| Crystal | Symmetry | System | Functional | Remark | net spin moment [μ_B/atom] |
|---|---|---|---|---|---|
| BiSbBr6 | R3 | - | HSE06+D3 | - | 0.0 |
| Ca2SbO3(OH)3 | P31m | - | r²SCAN | - | 0.0 |
| AgGaBr4 | P-42c | - | HSE06+D3 | - | 0.0 |
| Ti3Be2B4C2 | P-3m1 | - | r²SCAN | - | 0.0 |
| La2MgMnO6 | P21/c | - | r2SCAN+U | - | 0.0 |
| Ca5La4C | R3m | - | GGA-PBE | - | 0.0 |
| SrNi2GeSi | I4mm | - | GGA-PBEsol | - | 0.0 |
| ordered Cs1.5Rb0.5Te3 | Pm | - | r²SCAN | - | 0.0 |
| L10 TiGa | - | same cell size and shape as TiAl | GGA-PBE | - | 0.0 |
| La2BrCl2 | C2/m | - | HSEsol | - | 0.0 |
| BiAlSe3 | Ama2 | - | r2SCAN+rVV10 | - | 0.0 |
| Lu3Pt4Ge4 | Immm | - | r²SCAN | - | 0.0 |
| ErV2B6 | P6/mmm | - | GGA-PBE | 4f moments left out | 0.0 |
| Y2C12Te3 | P-3 | - | r2SCAN+rVV10 | - | 0.0 |
| BiNiO3 | Pm | - | r2SCAN+U | - | 0.0 |
| CsAuS | Cmcm | - | r²SCAN | - | 0.0 |
| NiFeOF3 | C2/m | - | r2SCAN+rVV10 | - | 0.5 |
| Fe4SiO5(PO4)F | I-4m2 | - | r2SCAN+U | - | 0.0 |
| Li2BaSi | Pmmn | - | HSE | - | 0.0 |
| LuOs3B | Pm-3m | - | r²SCAN | the magnetic order is undecided | 0.1 |
| TeIBr | P21/m | - | r²SCAN | - | 0.0 |
| La6MgSn | Fm-3m | - | r²SCAN | - | 0.1 |
| AgF | Pm-3m | - | HSE | - | 0.0 |
| LiCuBe | Imma | - | GGA-PBE | - | 0.0 |
| CuI | P42/mnm | - | r2SCAN+rVV10 | - | 0.0 |
| LiSrP | Pnma | - | r2SCAN+rVV10 | - | 0.0 |
| VNiSn | F-43m | - | r²SCAN | - | 0.0 |
| Sm2Rh15 | C2/m | - | GGA-PBE | 4f moments left out | 0.0 |
| LuSF | P63mc | - | GGA-PBE | - | 0.0 |
| LaAuO2(SeO4) | C2/m | - | r2SCAN+rVV10 | - | 0.0 |
| ordered Rb0.5K0.5F3 | I422 | - | r2SCAN+rVV10 | - | 0.0 |
| LuSc2RhC4 | Immm | - | r²SCAN | - | 0.0 |